{"compound": "rock salt ZrN", "method": "DFT (PBEsol)", "volume of the unit cell [Å³]": 93.84, "number of atoms in the cell": 8, "volume per atom [Å³]": 11.73}
{"compound": "BeZn₅Te₆", "space_group": "No. 156", "method": "DFT (r2SCAN)", "unit-cell volume (12 atoms) [Å³]": 331.4}
{"compound": "CsKIn2Cl6", "space_group": "R3", "method": "MACE-MPA-0 (machine-learned potential)", "unit-cell volume (hexagonal axes) [Å³]": 1018, "number of atoms in the cell": 30, "volume per atom [Å³]": 33.92}
{"compound": "WSeF₂", "space_group": "No. 67", "method": "r2SCAN+U+rVV10", "unit cell volume [Å³]": 2239, "number of formula units Z": 32}
{"compound": "ZrRu₂O₅", "space_group": "No. 31", "method": "DFT (r2SCAN)", "conventional cell volume (Z = 10) [Å³]": 923.2, "volume per atom [Å³]": 11.54}
{"compound": "RuSn", "space_group": "No. 221", "method": "DFT (PBEsol)", "unit-cell volume (Z = 1) [Å³]": 32.68, "volume per atom [Å³]": 16.34}
{"compound": "SrY₅P₂S₄", "space_group": "No. 164", "method": "DFT (PBEsol)", "unit cell volume (12 atoms) [Å³]": 261.5}
{"compound": "BaMn(SO₄)₂", "space_group": "No. 12", "method": "r2SCAN+U", "unit cell volume (Z = 2) [Å³]": 350.9}
{"compound": "AuBe", "space_group": "P213", "method": "DFT (PBE)", "cell volume V [Å³]": 104.6, "number of atoms in the cell": 8, "volume per atom [Å³]": 13.08}
{"compound": "Pt2Pd8Sn", "space_group": "C2/m", "method": "MACE-MPA-0 (machine-learned potential)", "unit cell volume (22 atoms) [Å³]": 347.0}
{"compound": "Tl₄GeO₄", "space_group": "No. 88", "method": "DFT (r2SCAN)", "volume of the conventional unit cell [Å³]": 832.0, "number of atoms in the cell": 36}
{"compound": "ScIn₃S₆", "space_group": "No. 146", "method": "r2SCAN+rVV10", "unit cell volume (hexagonal axes) [Å³]": 654.6, "number of atoms in the cell": 30}
{"compound": "InGaSe₂", "space_group": "No. 160", "method": "PBE+D3(BJ)", "conventional cell volume (hexagonal axes) [Å³]": 319.6, "number of formula units Z": 3}
{"compound": "Sr₂LaTe₃", "space_group": "No. 139", "method": "DFT (r2SCAN)", "unit cell volume (12 atoms) [Å³]": 433.8}
{"compound": "Co₇PtNi₂", "space_group": "No. 156", "method": "DFT (PBEsol)", "unit cell volume (Z = 1) [Å³]": 110.4, "volume per atom [Å³]": 11.04}
{"compound": "TaAlRu₄", "space_group": "No. 216", "method": "DFT (r2SCAN)", "cell volume (24 atoms) [Å³]": 361.1}
{"compound": "GeSSe", "space_group": "No. 156", "method": "MACE-MPA-0+D3(BJ) (machine-learned potential)", "unit cell volume (6 atoms) [Å³]": 122.3, "volume per atom [Å³]": 20.39}
{"compound": "Ti₂Si", "space_group": "No. 140", "method": "MS-B86bl", "unit cell volume [Å³]": 187.4, "number of atoms in the cell": 12}
{"compound": "Mg₅Ni", "space_group": "No. 123", "method": "OFR2", "unit-cell volume [Å³]": 113.4, "number of atoms in the cell": 6, "volume per atom [Å³]": 18.90}
{"compound": "YCu2AgP2", "space_group": "P-3m1", "method": "DFT (r2SCAN)", "unit cell volume [Å³]": 98.52, "number of atoms in the cell": 6}
{"compound": "Zn2GaAl2", "space_group": "I4/mmm", "method": "DFT (LDA)", "unit-cell volume [Å³]": 168.8, "number of formula units Z": 2}
{"compound": "FeCoGe2", "space_group": "R3m", "method": "DFT (r2SCAN)", "unit cell volume (hexagonal axes) [Å³]": 921.6, "number of formula units Z": 15}
{"compound": "MgCu2SiSe4", "space_group": "Pmn21", "method": "MACE-MPA-0 (machine-learned potential)", "unit-cell volume (Z = 2) [Å³]": 361.5, "volume per atom [Å³]": 22.59}
{"compound": "NaSrSb", "space_group": "P-62m", "method": "DFT (r2SCAN)", "unit cell volume (Z = 3) [Å³]": 287.0}